First-principles data

hexagonal HfCo5 intermetallic in #191
functional: r²SCAN
site-resolved magnetic moment (Hf): -0.35 Bohr magnetons

V6NiAs in Pm-3
functional: r²SCAN
site-resolved magnetic moment (V): 0.35 Bohr magnetons
site-resolved magnetic moment (Ni): 0.49 Bohr magnetons

orthorhombic vanadium manganese silicide (V5Mn6Si) in #65
functional: r²SCAN
site-resolved magnetic moment (Si): -0.07 Bohr magnetons

orthorhombic BiCr2GeO8 in #65
functional: r²SCAN+U
site-resolved magnetic moment (Cr): 2.18 Bohr magnetons

rhombohedral potassium sodium manganese chloride (K3Na3MnCl8) in #166
functional: r²SCAN+U+rVV10
site-resolved magnetic moment (Mn): 4.53 Bohr magnetons

Cs5Eu2F13 in C2/m
functional: r²SCAN
site-resolved magnetic moment (Eu): 5.49 Bohr magnetons

triclinic thallium silver uranium selenide (TlAgUSe4) in #2
functional: r²SCAN+rVV10
site-resolved magnetic moment (U): 1.74 Bohr magnetons

orthorhombic barium silver neptunium selenide (BaAgNpSe3) in #63
functional: r²SCAN+rVV10
site-resolved magnetic moment (Np): 3.75 Bohr magnetons

monoclinic manganese vanadium oxide (Mn2V4O9) in #15
functional: r²SCAN+U
site-resolved magnetic moment (Mn): 4.00 Bohr magnetons

monoclinic lithium thallium uranium selenide (LiTl3U2Se6) in #12
functional: r²SCAN+rVV10
site-resolved magnetic moment (U): 2.02 Bohr magnetons

Cu2ScCrO4 in P-3m1
functional: r²SCAN+U
site-resolved magnetic moment (Cr): 2.53 Bohr magnetons

tetragonal Co2Zn intermetallic in #139
functional: r²SCAN
site-resolved magnetic moment (Co): 1.77 Bohr magnetons
site-resolved magnetic moment (Zn): -0.06 Bohr magnetons

monoclinic MnAu4 intermetallic in #12
functional: r²SCAN
site-resolved magnetic moment (Mn): 4.29 Bohr magnetons
experiment: MnAu4 (I4/m): ordered moment 4.15 μB (for Mn)

monoclinic rubidium actinium neptunium sulfide (Rb3AcNp2S6) in #12
functional: r²SCAN+rVV10
site-resolved magnetic moment (Np): 3.67 Bohr magnetons

tetragonal magnesium chromium vanadium oxide (Mg30CrVO32) in #123
functional: r²SCAN+U
site-resolved magnetic moment (Cr): 3.17 Bohr magnetons
site-resolved magnetic moment (V): -2.23 Bohr magnetons

monoclinic Zn2NpO2(PO4)2 in #12
functional: r²SCAN
site-resolved magnetic moment (Np): 0.86 Bohr magnetons

tetragonal lanthanum scandium arsenide (La2ScAs2) in #127
functional: r²SCAN+rVV10
site-resolved magnetic moment (La): 0.05 Bohr magnetons
site-resolved magnetic moment (Sc): 0.22 Bohr magnetons

NiSbO4 in Imma
functional: r²SCAN+U
site-resolved magnetic moment (Ni): 1.00 Bohr magnetons

cubic calcium indium oxide (Ca3InO) in #221
functional: r²SCAN
site-resolved magnetic moment (In): 0.11 Bohr magnetons

Sc6MgHf in P4/mmm
functional: r²SCAN
site-resolved magnetic moment (Hf): 0.08 Bohr magnetons

tetragonal thallium chromium chloride (Tl2CrCl4) in #139
functional: r²SCAN+U+rVV10
site-resolved magnetic moment (Cr): 3.49 Bohr magnetons

orthorhombic NiPd6Zn2 intermetallic in #69
functional: r²SCAN
site-resolved magnetic moment (Ni): 1.16 Bohr magnetons

orthorhombic cesium chromium selenide (Cs3CrSe4) in #39
functional: r²SCAN+rVV10
site-resolved magnetic moment (Cr): 1.34 Bohr magnetons

monoclinic strontium gallium molybdenum oxide (Sr2GaMoO6) in #14
functional: r²SCAN+U
site-resolved magnetic moment (Mo): 0.53 Bohr magnetons

rhombohedral gold rhodium fluoride (AuRhF6) in #148
functional: r²SCAN
site-resolved magnetic moment (Au): 0.82 Bohr magnetons
site-resolved magnetic moment (Rh): 0.32 Bohr magnetons
site-resolved magnetic moment (F): 0.12 Bohr magnetons

monoclinic gadolinium iodate in #14
functional: r²SCAN
site-resolved magnetic moment (Gd): 6.88 Bohr magnetons

tetragonal barium strontium bismuth fluoride (Ba2Sr4Bi3F2) in #139
functional: r²SCAN+rVV10
site-resolved magnetic moment (Ba): 0.06 Bohr magnetons

trigonal silver chromium oxide (Ag2CrO2) in #164
functional: r²SCAN+U
site-resolved magnetic moment (Cr): 2.37 Bohr magnetons

tetragonal lanthanum rhodium iridium antimonide (La2Rh3IrSb4) in #115
functional: r²SCAN
site-resolved magnetic moment (Ir): 0.31 Bohr magnetons

hexagonal MnRhGa intermetallic in #194
functional: r²SCAN
site-resolved magnetic moment (Mn): 3.82 Bohr magnetons
site-resolved magnetic moment (Rh): 0.15 Bohr magnetons
site-resolved magnetic moment (Ga): -0.07 Bohr magnetons

orthorhombic hafnium cobalt boride (Hf2CoB2) in #65
functional: r²SCAN
site-resolved magnetic moment (Hf): -0.03 Bohr magnetons
site-resolved magnetic moment (Co): 1.50 Bohr magnetons

hexagonal potassium technetium phosphide (K6TcP4) in #186
functional: r²SCAN+rVV10
site-resolved magnetic moment (Tc): 0.47 Bohr magnetons